orthorhombic NbY3O7 (space group C2221, orthorhombic), T/K = 300
functional: DFT-r2SCAN
a-axis lattice thermal conductivity: 2.0 W/m-K
κ_L,b: 2.0 W/m-K
LTC along the c-axis: 2.8 W/m-K

monoclinic VBa5N5 (space group C2/m, monoclinic)
functional: r²SCAN+rVV10
Ba 5p electron count per atom (filled states): 5.9
occupied Ba 5p band center relative to the Fermi level: -12.37 eV
V 3d electron count per atom (filled states): 3.4
occupied V 3d band center relative to the Fermi level: -2.37 eV
N 2p electron count per atom (filled states): 4.5
occupied N 2p band center relative to the Fermi level: -1.43 eV

monoclinic K3GeTe3 (space group C2/c, monoclinic)
functional: r²SCAN + spin-orbit coupling
valence-band spin splitting Δ_v: 0.00 meV
coefficient α of the SOC-induced valence-band spin splitting: 0.00 eV Å
conduction band spin-splitting energy: 0.00 meV
SOC-induced spin-splitting parameter α (conduction band): 0.00 eV Å

triclinic C6H15BaO13P3 (space group P-1, triclinic)
functional: r²SCAN + spin-orbit coupling
valence-band spin splitting Δ_v: 0.00 meV
coefficient α of the SOC-induced valence-band spin splitting: 0.00 eV Å
conduction band spin-splitting energy: 0.00 meV
SOC-induced spin-splitting parameter α (conduction band): 0.00 eV Å

SmZnAsO (space group P4/nmm)
functional: HSE06 with spin-orbit coupling where it matters, at 300 K
remark: without spin-orbit coupling
n-type DOS effective mass m_d* at the HSE06 level: 0.77 m_e

orthorhombic silver sulphide (space group P212121, orthorhombic), with the lattice vectors of Ag2Se
functional: optB88-vdW
calculated VBM–CBM gap: 0.00 eV
experimental value: unstrained Ag2S (α, acanthite, P21/c): band gap 0.9 eV (300 K, direct)

AlTa3C2 MAX phase
functional: r²SCAN + spin-orbit coupling
remark: The undoped crystal's own electrons and holes change the coefficient by 10 μV/K or more up to 10²⁰ per cm³ at 300 K, up to 10²¹ at 600 K and up to 10²¹ at 900 K, and the second set's often at heavier doping and lower temperature too. Those values, of which some even have their sign reversed, hang on the overlap, and on giving electrons and holes the same relaxation time. r2SCAN can close a real gap. HSE06 gives these bands no gap
Seebeck coefficient S of the undoped material at 300 K: -14 uV/K
Seebeck coefficient S of the undoped material at 600 K: -15 uV/K
Seebeck coefficient S of the undoped material at 900 K: -14 uV/K

Li3In2(PO4)3 (space group R-3), holes
functional: HSE06 + spin-orbit coupling
remark: The holes are so heavy that they may hop rather than move in bands, which the calculation assumes
Seebeck coefficient S at T = 900 K and doping concentration 1e+18 cm⁻³: 848 uV/K
Seebeck coefficient S at T = 900 K and doping concentration 1e+19 cm⁻³: 650 uV/K
Seebeck coefficient S at T = 900 K and doping concentration 1e+20 cm⁻³: 452 uV/K
Seebeck coefficient S at T = 900 K and doping concentration 1e+21 cm⁻³: 254 uV/K

monoclinic MgCu2SiSe2S2 (space group C2, monoclinic)
functional: DFT-r2SCAN
remark: signs depend on the cell's orientation
electronic contribution to the Pockels coefficient r63: -0.33 pm/V
electronic contribution to the Pockels coefficient r32: -0.33 pm/V
electronic contribution to the Pockels coefficient r52: -0.33 pm/V
electronic contribution to the Pockels coefficient r12: 0.29 pm/V
electronic contribution to the Pockels coefficient r43: -0.35 pm/V
electronic contribution to the Pockels coefficient r61: 0.29 pm/V

hexagonal BaAl2O4 (space group P63)
functional: DFT-r2SCAN
highest polar LO phonon frequency: 944 cm^-1

monoclinic Pt2Co2Rh (space group C2/m, monoclinic)
functional: DFT-r2SCAN
E_form: -0.08 eV per atom

orthorhombic WGd2O6 (space group P212121, orthorhombic)
functional: r²SCAN and HSE06
longitudinal piezoelectric e constant maximised over direction: 0.27 C/m2
maximum longitudinal piezoelectric strain coefficient: 2.3 pC/N
max. shear d coefficient: 11.4 pC/N
magnitude of the hydrostatic piezoelectric strain constant: 0.0 pC/N
maximum longitudinal piezoelectric voltage coefficient: 13.5 mV m/N
largest squared thickness coupling factor: 0.2 %

wurtzite aluminum nitride, C on the N site adjacent to Si on the Al site
functional: DFT-HSE06
remark: C_N(+5) may not be converged
pairing energy (Fermi level at the valence band maximum, positive if bound): -1.06 eV

tetragonal SnRuBa2O6 (space group P4/mmm, tetragonal)
functional: DFT-HSE06
D(E) averaged from about 0.2 eV below to about 0.2 eV above E_F: 0.108 states/eV per atom

Ti17CrAl6 (space group Amm2), double counting: fixed, bands: pbesol, kelvin: 600
functional: PBEsol+DMFT at 600 K with a fixed double counting, paramagnetic
DMFT spectral gap in the paramagnetic state: 0.0 eV
mass renormalisation factor within DMFT: 1.70
γ per formula unit (DMFT): 50.5 mJ/(mol K²)
long-lived local magnetic moment (DMFT): 2.08 μB
instantaneous local moment (DFT+DMFT): 2.92 μB

Ni5O8 (space group C2/m)
functional: r²SCAN+U
average volume per atom: 9.5 Å³/atom

orthorhombic In2La2BaSe7 (space group Pbam, orthorhombic)
functional: r²SCAN+rVV10
C11: 82.7 GPa
C12: 31.2 GPa
C13: 35.5 GPa
C22: 82.5 GPa
C23: 36.9 GPa
C33: 105 GPa

triclinic Ni3Cu2Li5O10 (space group P-1, triclinic)
functional: DFT-r2SCAN
bulk elastic modulus: 140 GPa

tetragonal Sc2Y2Si2C (space group I4/mmm, tetragonal)
functional: DFT-r2SCAN
mean Bader basin volume V_Bader of Y: 17.0 Å3
mean Bader basin volume V_Bader of Sc: 10.5 Å3
mean Bader basin volume V_Bader of Si: 36.4 Å3
mean Bader basin volume V_Bader of C: 16.1 Å3

Nd4Ni3O8 (space group I4/mmm)
functional: r²SCAN+U
bulk elastic modulus: 151 GPa

orthorhombic NiCu2Y6Mg3 (space group Cmmm, orthorhombic), +1% equibiaxial strain in (010)
functional: DFT-PBEsol
average volume per atom: 23.5 Å³/atom

Mg6Ir11B6 (space group Pmmm)
functional: DFT-r2SCAN
average volume per atom: 12.7 Å³/atom

monoclinic UPb2Cs2Se6 (space group C2/m, monoclinic)
functional: r²SCAN+rVV10
energy above the hull (EAH): 22 meV atom⁻¹
cohesive energy per atom: 3.84 eV per atom
crystal density: 5.83 g/cm3
ΔH_f (incl. SOC): -1.091 eV per atom

monoclinic Ti7Zr5O24 (space group Pc, monoclinic), O vacancy, at (0.06, 0.34, 0.33), Wyckoff 2a
functional: DFT-HSE06
remark: further charges may be stable
E(2+/+) - E_VBM: 3.71 eV
E_CBM - E(2+/+): 1.12 eV
E(+/0) - E_VBM: 3.84 eV
E_CBM - E(+/0): 0.99 eV